Calculated properties

a study of an altermagnet's splitting in HSE06 (with r²SCAN+U's k-mesh correction) predicts that monoclinic CaF5Fe [No. 15] has a mean altermagnetic spin-splitting energy calculated with the HSE06 hybrid functional of 0.023 eV.